Calculated properties

| Compound | Symmetry | System | Functional | Remark | Result |
|---|---|---|---|---|---|
| Ag2CdO4 | I41/a | electrons | r2SCAN with spin–orbit coupling | The undoped crystal's own electrons and holes change the coefficient by 10 μV/K or more up to 10¹⁹ per cm³ at 900 K, and the second set's often at heavier doping and lower temperature too. Those values hang on the gap, and on giving electrons and holes the same relaxation time. r2SCAN usually makes a gap too narrow. HSE06 gives these bands a gap of 2.15 eV | thermopower at 600 K for a doping level of 1e+18 cm⁻³ -696 uV/K; thermopower at 600 K for a doping level of 1e+19 cm⁻³ -498 uV/K; thermopower at 600 K for a doping level of 1e+20 cm⁻³ -301 uV/K; thermopower at 600 K for a doping level of 1e+21 cm⁻³ -122 uV/K |
| kurgantaite (SrCaB5O9Cl·H2O) | - | electrons | r2SCAN with spin–orbit coupling | - | thermopower at 600 K for a doping level of 1e+18 cm⁻³ -507 uV/K; thermopower at 600 K for a doping level of 1e+19 cm⁻³ -311 uV/K; thermopower at 600 K for a doping level of 1e+20 cm⁻³ -134 uV/K |
| Sn4Li5Na | R3m | electrons | r2SCAN with spin–orbit coupling | The undoped crystal's own electrons and holes change the coefficient by 10 μV/K or more up to 10²¹ per cm³ at 300 K, up to 10²¹ at 600 K and up to 10²¹ at 900 K, and the second set's often at heavier doping and lower temperature too. Those values hang on the overlap, and on giving electrons and holes the same relaxation time. r2SCAN can close a real gap. HSE06 gives these bands no gap | thermopower at 600 K for a doping level of 1e+18 cm⁻³ -20 uV/K; thermopower at 600 K for a doping level of 1e+19 cm⁻³ -20 uV/K; thermopower at 600 K for a doping level of 1e+20 cm⁻³ -20 uV/K; thermopower at 600 K for a doping level of 1e+21 cm⁻³ -19 uV/K |
| La3SbN2 | Pmmn | electrons | HSE06 with spin–orbit coupling | - | thermopower at 600 K for a doping level of 1e+18 cm⁻³ -64 uV/K; thermopower at 600 K for a doping level of 1e+19 cm⁻³ -232 uV/K; thermopower at 600 K for a doping level of 1e+20 cm⁻³ -104 uV/K |
| Cu2HgSiSe2S2 | C2 | holes | r2SCAN with spin–orbit coupling | The undoped crystal's own electrons and holes change the coefficient by 10 μV/K or more up to 10¹⁸ per cm³ at 600 K and up to 10¹⁹ at 900 K, and the second set's often at heavier doping and lower temperature too. Those values, of which some even have their sign reversed, hang on the gap, and on giving electrons and holes the same relaxation time. r2SCAN usually makes a gap too narrow. HSE06 gives these bands a gap of 1.19 eV | thermopower at 600 K for a doping level of 1e+18 cm⁻³ 229 uV/K; thermopower at 600 K for a doping level of 1e+19 cm⁻³ 489 uV/K; thermopower at 600 K for a doping level of 1e+20 cm⁻³ 310 uV/K; thermopower at 600 K for a doping level of 1e+21 cm⁻³ 158 uV/K |
| Ba3Zn2As4 | C2/m | electrons | r2SCAN with spin–orbit coupling | The undoped crystal's own electrons and holes change the coefficient by 10 μV/K or more up to 10²⁰ per cm³ at 300 K, up to 10²⁰ at 600 K and up to 10²⁰ at 900 K, and the second set's often at heavier doping and lower temperature too. Those values hang on the overlap, and on giving electrons and holes the same relaxation time. r2SCAN can close a real gap. HSE06 gives these bands no gap | thermopower at 600 K for a doping level of 1e+18 cm⁻³ -11 uV/K; thermopower at 600 K for a doping level of 1e+19 cm⁻³ -13 uV/K; thermopower at 600 K for a doping level of 1e+20 cm⁻³ -31 uV/K; thermopower at 600 K for a doping level of 1e+21 cm⁻³ -23 uV/K |
| Cu3AsSe2S2 | C2 | electrons | HSE06 with spin–orbit coupling | - | thermopower at 600 K for a doping level of 1e+18 cm⁻³ -36 uV/K; thermopower at 600 K for a doping level of 1e+19 cm⁻³ -213 uV/K; thermopower at 600 K for a doping level of 1e+20 cm⁻³ -152 uV/K; thermopower at 600 K for a doping level of 1e+21 cm⁻³ -56 uV/K |
| orthorhombic perovskite GaYO3 | - | holes | HSE06 with spin–orbit coupling | - | thermopower at 600 K for a doping level of 1e+18 cm⁻³ 844 uV/K; thermopower at 600 K for a doping level of 1e+19 cm⁻³ 646 uV/K; thermopower at 600 K for a doping level of 1e+20 cm⁻³ 449 uV/K; thermopower at 600 K for a doping level of 1e+21 cm⁻³ 261 uV/K |
| rubidium lanthanum tungstate | C2/m | electrons | HSE06 with spin–orbit coupling | The electrons are so heavy that they may hop rather than move in bands, which the calculation assumes | thermopower at 600 K for a doping level of 1e+18 cm⁻³ -769 uV/K; thermopower at 600 K for a doping level of 1e+19 cm⁻³ -570 uV/K; thermopower at 600 K for a doping level of 1e+20 cm⁻³ -371 uV/K; thermopower at 600 K for a doping level of 1e+21 cm⁻³ -168 uV/K |
| Sb2Te2Se | R3m | electrons | r2SCAN with spin–orbit coupling | The undoped crystal's own electrons and holes change the coefficient by 10 μV/K or more up to 10¹⁸ per cm³ at 300 K, up to 10¹⁹ at 600 K and up to 10²⁰ at 900 K, and the second set's often at heavier doping and lower temperature too. Those values, of which some even have their sign reversed, hang on the gap, and on giving electrons and holes the same relaxation time. r2SCAN usually makes a gap too narrow. HSE06 gives these bands a gap of 0.28 eV | thermopower at 600 K for a doping level of 1e+19 cm⁻³ -212 uV/K; thermopower at 600 K for a doping level of 1e+20 cm⁻³ -148 uV/K; thermopower at 600 K for a doping level of 1e+21 cm⁻³ -87 uV/K |
| anti-K2NiF4-type K4OBr2 | - | electrons | r2SCAN with spin–orbit coupling | - | thermopower at 600 K for a doping level of 1e+18 cm⁻³ -473 uV/K; thermopower at 600 K for a doping level of 1e+19 cm⁻³ -278 uV/K; thermopower at 600 K for a doping level of 1e+20 cm⁻³ -110 uV/K |
| BaBiO4B | Pnma | holes | r2SCAN with spin–orbit coupling | The holes are so heavy that they may hop rather than move in bands, which the calculation assumes | thermopower at 600 K for a doping level of 1e+18 cm⁻³ 827 uV/K; thermopower at 600 K for a doping level of 1e+19 cm⁻³ 629 uV/K; thermopower at 600 K for a doping level of 1e+20 cm⁻³ 430 uV/K; thermopower at 600 K for a doping level of 1e+21 cm⁻³ 231 uV/K |
| Zr2ON2 | P1 | electrons | r2SCAN with spin–orbit coupling | - | thermopower at 600 K for a doping level of 1e+18 cm⁻³ -539 uV/K; thermopower at 600 K for a doping level of 1e+19 cm⁻³ -342 uV/K; thermopower at 600 K for a doping level of 1e+20 cm⁻³ -160 uV/K; thermopower at 600 K for a doping level of 1e+21 cm⁻³ -35 uV/K |
| GeSi7O16 | P3121 | electrons | r2SCAN with spin–orbit coupling | - | thermopower at 600 K for a doping level of 1e+18 cm⁻³ -508 uV/K; thermopower at 600 K for a doping level of 1e+19 cm⁻³ -312 uV/K; thermopower at 600 K for a doping level of 1e+20 cm⁻³ -138 uV/K |
| GaInCu2S4 | I-4 | holes | HSE06 with spin–orbit coupling | - | thermopower at 600 K for a doping level of 1e+18 cm⁻³ 702 uV/K; thermopower at 600 K for a doping level of 1e+19 cm⁻³ 504 uV/K; thermopower at 600 K for a doping level of 1e+20 cm⁻³ 308 uV/K; thermopower at 600 K for a doping level of 1e+21 cm⁻³ 131 uV/K |
| In2Ca | P63/mmc | electrons | HSE06 with spin–orbit coupling | - | thermopower at 600 K for a doping level of 1e+18 cm⁻³ -24 uV/K; thermopower at 600 K for a doping level of 1e+19 cm⁻³ -24 uV/K; thermopower at 600 K for a doping level of 1e+20 cm⁻³ -26 uV/K; thermopower at 600 K for a doping level of 1e+21 cm⁻³ -35 uV/K |
| Al10Si2O19 | Pm | holes | HSE06 with spin–orbit coupling | The holes are so heavy that they may hop rather than move in bands, which the calculation assumes | thermopower at 600 K for a doping level of 1e+18 cm⁻³ 796 uV/K; thermopower at 600 K for a doping level of 1e+19 cm⁻³ 597 uV/K; thermopower at 600 K for a doping level of 1e+20 cm⁻³ 398 uV/K; thermopower at 600 K for a doping level of 1e+21 cm⁻³ 190 uV/K |
| Ba3In2P4O16 | P21/c | electrons | HSE06 with spin–orbit coupling | - | thermopower at 600 K for a doping level of 1e+18 cm⁻³ -495 uV/K; thermopower at 600 K for a doping level of 1e+19 cm⁻³ -299 uV/K; thermopower at 600 K for a doping level of 1e+20 cm⁻³ -126 uV/K |
| Zn3N2 | Ia-3 | electrons | HSE06 with spin–orbit coupling | - | thermopower at 600 K for a doping level of 1e+18 cm⁻³ -292 uV/K; thermopower at 600 K for a doping level of 1e+19 cm⁻³ -124 uV/K |
| BiHSe2O6 | Cc | electrons | HSE06 with spin–orbit coupling | - | thermopower at 600 K for a doping level of 1e+18 cm⁻³ -681 uV/K; thermopower at 600 K for a doping level of 1e+19 cm⁻³ -482 uV/K; thermopower at 600 K for a doping level of 1e+20 cm⁻³ -284 uV/K; thermopower at 600 K for a doping level of 1e+21 cm⁻³ -91 uV/K |
| Sn5SeS4 | C2/m | electrons | HSE06 with spin–orbit coupling | - | thermopower at 600 K for a doping level of 1e+18 cm⁻³ -36 uV/K; thermopower at 600 K for a doping level of 1e+19 cm⁻³ -110 uV/K; thermopower at 600 K for a doping level of 1e+20 cm⁻³ -140 uV/K; thermopower at 600 K for a doping level of 1e+21 cm⁻³ -48 uV/K |
| antiperovskite SnSr3O | Pm-3m | holes | r2SCAN with spin–orbit coupling | The undoped crystal's own electrons and holes change the coefficient by 10 μV/K or more up to 10¹⁹ per cm³ at 300 K, up to 10¹⁹ at 600 K and up to 10²⁰ at 900 K, and the second set's often at heavier doping and lower temperature too. Those values hang on the gap, and on giving electrons and holes the same relaxation time. r2SCAN usually makes a gap too narrow. HSE06 gives these bands no gap | thermopower at 600 K for a doping level of 1e+18 cm⁻³ 9 uV/K; thermopower at 600 K for a doping level of 1e+19 cm⁻³ 82 uV/K; thermopower at 600 K for a doping level of 1e+20 cm⁻³ 86 uV/K |
| Ag2InGaTe4 | I-4 | electrons | r2SCAN with spin–orbit coupling | The undoped crystal's own electrons and holes change the coefficient by 10 μV/K or more up to 10¹⁸ per cm³ at 900 K, and the second set's often at heavier doping and lower temperature too. Those values hang on the gap, and on giving electrons and holes the same relaxation time. r2SCAN usually makes a gap too narrow. HSE06 gives these bands a gap of 0.93 eV | thermopower at 600 K for a doping level of 1e+18 cm⁻³ -259 uV/K; thermopower at 600 K for a doping level of 1e+19 cm⁻³ -108 uV/K; thermopower at 600 K for a doping level of 1e+20 cm⁻³ -64 uV/K |
| titanite-type AlCaSiO4F | - | electrons | HSE06 with spin–orbit coupling | - | thermopower at 600 K for a doping level of 1e+18 cm⁻³ -488 uV/K; thermopower at 600 K for a doping level of 1e+19 cm⁻³ -293 uV/K; thermopower at 600 K for a doping level of 1e+20 cm⁻³ -120 uV/K |